DFT results

formula; symmetry; theory; result
RhPdAl2; P4/mmm; r2SCAN; "mean Bader basin volume (Rh) 22.5 Å³; mean Bader basin volume (Pd) 20.9 Å³; mean Bader basin volume (Al) 5.8 Å³"
CuBiCsBr₆; P1; r²SCAN+U+rVV10; "mean Bader basin volume (Cs) 38.9 Å³; mean Bader basin volume (Bi) 21.9 Å³; mean Bader basin volume (Cu) 12.6 Å³; mean Bader basin volume (Br) 37.6 Å³"
CuPd₂La₃; P2₁/m; r2SCAN; "mean Bader basin volume (La) 24.6 Å³; mean Bader basin volume (Pd) 27.9 Å³; mean Bader basin volume (Cu) 23.2 Å³"
tetragonal perovskite strontium chromite; -; r²SCAN+U; "mean Bader basin volume (Sr) 14.7 Å³; mean Bader basin volume (Cr) 6.6 Å³; mean Bader basin volume (O) 11.4 Å³"
CuFeHf₄; P4/mmm; r2SCAN; "mean Bader basin volume (Hf) 18.0 Å³; mean Bader basin volume (Fe) 18.0 Å³; mean Bader basin volume (Cu) 18.7 Å³"
ScY₂Li₃Te₆; C2/m; r²SCAN+rVV10; "mean Bader basin volume (Li) 4.2 Å³; mean Bader basin volume (Y) 16.1 Å³; mean Bader basin volume (Sc) 12.0 Å³; mean Bader basin volume (Te) 45.6 Å³"
PdTe (palladium monotelluride); Imm2; r2SCAN; "mean Bader basin volume (Pd) 19.3 Å³; mean Bader basin volume (Te) 27.5 Å³"
WVMnO₆; P1̄; r²SCAN+U; "mean Bader basin volume (Mn) 10.0 Å³; mean Bader basin volume (V) 6.9 Å³; mean Bader basin volume (W) 8.6 Å³; mean Bader basin volume (O) 12.6 Å³"
Ga₃La₃Si; Imm2; r2SCAN; "mean Bader basin volume (La) 26.0 Å³; mean Bader basin volume (Ga) 26.0 Å³; mean Bader basin volume (Si) 24.7 Å³"
Ga₂ZnCa; Cmcm; r2SCAN; "mean Bader basin volume (Ca) 13.8 Å³; mean Bader basin volume (Zn) 18.8 Å³; mean Bader basin volume (Ga) 22.2 Å³"
Sn₅Ag₄Ba₂; Immm; r2SCAN; "mean Bader basin volume (Ba) 27.8 Å³; mean Bader basin volume (Ag) 23.3 Å³; mean Bader basin volume (Sn) 29.8 Å³"
In₂AgZr₂; C2/m; r2SCAN; "mean Bader basin volume (Zr) 18.5 Å³; mean Bader basin volume (Ag) 21.8 Å³; mean Bader basin volume (In) 23.7 Å³"
CuPt₂Ni₂; Immm; r2SCAN; "mean Bader basin volume (Ni) 10.3 Å³; mean Bader basin volume (Pt) 16.7 Å³; mean Bader basin volume (Cu) 9.9 Å³"
Zr6Co16Al7; Fm-3m; r2SCAN; "mean Bader basin volume (Zr) 15.4 Å³; mean Bader basin volume (Co) 16.2 Å³; mean Bader basin volume (Al) 6.6 Å³"
UCr₂Na₂Se₆; C2/m; r2SCAN; "mean Bader basin volume (Na) 9.8 Å³; mean Bader basin volume (Cr) 11.1 Å³; mean Bader basin volume (U) 20.3 Å³; mean Bader basin volume (Se) 33.9 Å³"
Mn₃LiS₆; C2/m; r2SCAN; "mean Bader basin volume (Li) 3.7 Å³; mean Bader basin volume (Mn) 9.3 Å³; mean Bader basin volume (S) 26.1 Å³"